{"formula": "As1 Bi1 Ga2", "sg": "P3m1", "xc": "MACE-MPA-0 (machine-learned potential)", "cell volume [Å³]": 114.5, "number of formula units Z": 1}
{"formula": "Ge3 Pb1 Si3 Sn1", "sg": "Pm", "xc": "LDA", "cell volume V [Å³]": 195.3, "number of formula units Z": 1}
{"formula": "Ag1 Sc4 Sn4 Zn3", "sg": "Imm2", "xc": "LDA", "unit cell volume (Z = 2) [Å³]": 453.9, "volume per atom [Å³]": 18.91}
{"formula": "Al4 Cu1 Ir2 Pt1", "sg": "P4mm", "xc": "PBEsol", "unit-cell volume (Z = 1) [Å³]": 107.8}
{"formula": "As1 F4 K1", "sg": "C2", "xc": "PBEsol", "volume of the conventional unit cell [Å³]": 204.8, "number of formula units Z": 2, "volume per atom [Å³]": 17.07}
{"formula": "As1 Pd3", "sg": "I-4", "xc": "PET-OMat-S (machine-learned potential)", "conventional cell volume [Å³]": 501.2, "number of formula units Z": 8}
{"formula": "Hg3 Se2 Te1", "sg": "Cmc21", "xc": "GAM", "unit-cell volume [Å³]": 840.7, "number of formula units Z": 4, "volume per atom [Å³]": 35.03}
{"formula": "B8 C1 Ti5", "sg": "R-3m", "xc": "r2SCAN", "conventional cell volume (hexagonal axes, 42 atoms) [Å³]": 367.5, "volume per atom [Å³]": 8.750}
{"formula": "CuTe", "sg": "Cmcm", "xc": "r2SCAN+rVV10", "cell volume V [Å³]": 189.0, "number of formula units Z": 4}
{"formula": "Hf3ZrSi2", "sg": "Fmm2", "xc": "r2SCAN", "unit cell volume [Å³]": 450.1, "number of atoms in the cell": 24, "volume per atom [Å³]": 18.76}
{"formula": "B1 C7", "sg": "P63/mmc", "xc": "r2SCAN+D4", "conventional cell volume (16 atoms) [Å³]": 139.8}
{"formula": "B3 Ir2", "sg": "R-3m", "xc": "r2SCAN", "volume of the conventional unit cell (hexagonal axes, 15 atoms) [Å³]": 153.0}